Task: estimate the r2SCAN result for strontium copper oxide (SrCu₂O₃) (space group Cmmm) (uniaxial strain ε = +3% along [001]).
Answer: longest Cu bond length in the first coordination shell 1.964 Å and mean lateral strain ε_lat -0.245 %